## melt-quenched amorphous C69H13O7Si11 (density 2.649 g/cm³)
r2SCAN+rVV10 results
remark: a learned potential made the glass; this method failed its lab check; its conductivities tend to be low
diffuson thermal conductivity (Allen-Feldman) at room temperature: 1.35 W/m-K
thermal diffusivity D at room temperature: 0.668 mm²/s

## Zr5Ir6In in Immm
r2SCAN meta-GGA results
position of the reflectivity dip: 460 nm
reflectance at the dip: 47 %

## (001) BaCu2O2 surface in I4_1/amd, outermost layer a half layer of Ba, subsurface O
r2SCAN meta-GGA results
surface formation energy: 0.78 J m⁻²

## AgAl3As2Se2 in P-4m2, point defect Se_Al, site 1d at 0 0 0.5, in the growth that favours it most
r2SCAN with HSE06 band edges results
energy of formation for net charge +1 with the electron chemical potential at the VBM: 2.12 eV
energy of formation for net charge 0 with the electron chemical potential at the VBM: 3.03 eV
energy of formation for net charge -1 with the electron chemical potential at the VBM: 4.15 eV

## Sc6Pt2Ga in Immm
r2SCAN meta-GGA results
unscreened Drude plasma frequency ħω_p: 1.61 eV
unscreened plasma energy (minimum over polarisation directions): 1.41 eV
lowest bulk plasmon energy: 13.22 eV
LSPR quality factor −ε′/ε″ (λ = 633 nm): 0.15
αs (opaque sample): 44 %
daylight transmittance of a 10 nm film: 28 %

## CaSi7N10 in Pc
r2SCAN meta-GGA results
Fröhlich polaron constant α of conduction electrons: 2.43
electron polaron binding energy: 134 meV
electron polaron effective mass: 0.90 m0
mean energy of the longitudinal polar phonons: 54 meV

## monoclinic hafnium dioxide in P2_1/c, nearest-neighbor C_O–H_i pair
HSE06 hybrid DFT results
remark: C_O–H_i(+7) may not be converged; the host may rearrange around C_O(+6); C_O(+6) may not be converged
binding energy of the complex for Fermi level at the host's own trapped hole's level (positive if bound): -1.83 eV

## BaPd5P3 in Cmcm
r2SCAN meta-GGA results
ρ: 8.04 g/cm^3
energy above the lowest-energy combination of other phases: 3 meV/atom
atomization energy per atom: 4.37 eV per atom
density of states at the Fermi energy: 0.40 per eV per atom